Task: estimate the GW (G0W0@PBE) result for cubic BN [F-43m, #216].
Answer: calculated E_gap 6.12 eV
Measurements on BN (F-43m) find a band gap of 6.0 eV (cubic).